Simulation summary

Formula & measured & Theory & Formation energy per atom [eV/atom] \\
\hline
α-Pt2Si & formation enthalpy = -213 kJ/mol (298 K) & r2SCAN+D3 & -0.78 \\